First-principles data

1. Mg(OH)Cl [P63mc]: r2SCAN+rVV10 layer strain upon isolation from the bulk 0.0 %, bulk layer spacing d 5.13 Å, minimum interatomic separation between neighbouring layers 2.61 Å